Calculated properties

LaMgB3O7 (space group #67), at a temperature of 600 K | r²SCAN | frequency below which heat is carried in 100 nm grains (50%) 218 cm-1 | frequency below which heat is carried in 100 nm grains (90%) 698 cm-1
CaCoRuO6 (calcium cobalt ruthenium oxide) (space group #149) | r2SCAN+U | elastic constant (C11) 252 GPa | elastic constant (C12) 132 GPa | elastic constant (C13) 64.4 GPa | elastic constant (C33) 115 GPa | elastic constant (C44) 42.9 GPa | elastic constant (C15) -16.0 GPa
ScIBr3 (space group #2) | r2SCAN+rVV10 | energy above hull 59 meV/atom | cohesive energy 3.53 eV/atom | density 3.62 g/cm³ | formation energy with spin-orbit coupling -1.501 eV/atom
Ba2AgSb (space group Fm-3m), Ge on Sb's site, in the growth that favours it most | r2SCAN+rVV10 with HSE06 band edges | formation energy with Fermi level at valence band top (charge 0) 0.56 eV | formation energy with Fermi level at valence band top (charge -1) 0.56 eV